Simulation summary

tetragonal zirconium silicate [I4_1/a, no. 88], in the unit cell of ZrGeO4 by HISS => calculated band gap 6.58 eV [experiment: unstrained ZrSiO4 (phase not stated): band gap = 6.5 eV]